CrAu5 [Cmmm] was studied in r2SCAN meta-GGA, where its elastic stiffness constant C11 equals 177 GPa, its elastic stiffness constant C12 equals 122 GPa, its elastic stiffness constant C13 equals 126 GPa, its elastic stiffness constant C22 equals 172 GPa, its elastic stiffness constant C23 equals 141 GPa and its elastic stiffness constant C33 equals 171 GPa.
monoclinic In5S7 [C2/m] was studied in r2SCAN meta-GGA, where its elastic stiffness constant C44 equals 9.1 GPa, its elastic stiffness constant C55 equals 22.1 GPa, its elastic stiffness constant C66 equals 34.3 GPa, its elastic stiffness constant C15 equals -26.3 GPa, its elastic stiffness constant C25 equals -10.8 GPa and its elastic stiffness constant C35 equals -15.1 GPa.
triclinic C12H32O22Yb2 [P-1] was studied in r2SCAN+rVV10, where its elastic stiffness constant C24 equals 4.5 GPa, its elastic stiffness constant C25 equals 0.1 GPa, its elastic stiffness constant C26 equals 2.8 GPa, its elastic stiffness constant C34 equals 4.2 GPa, its elastic stiffness constant C35 equals 7.0 GPa and its elastic stiffness constant C36 equals 5.0 GPa.
orthorhombic Li3P7 [P212121] was studied in r2SCAN meta-GGA, where its elastic stiffness constant C11 equals 50.1 GPa, its elastic stiffness constant C12 equals 20.6 GPa, its elastic stiffness constant C13 equals 18.0 GPa, its elastic stiffness constant C22 equals 38.8 GPa, its elastic stiffness constant C23 equals 18.3 GPa and its elastic stiffness constant C33 equals 37.6 GPa.